Calculated properties

Crystal & Symmetry & Functional & E above hull [meV/atom] & Cohesive energy [eV/atom] & Total density of states (TDOS) at EF [per eV per atom] & Bare Sommerfeld coefficient [mJ/(mol K²)] & D_calc [g/cc] & Spin-orbit-corrected formation energy per atom [eV/atom] \\
\hline
MgIrP & P21/c & DFT-r2SCAN & 27 & 4.76 & 0.13 & 0.90 & 8.86 & -0.669 \\